DFT results

M-SmTaO$_4$; r²SCAN; conventional cell volume 309.4 Å³; number of formula units Z 4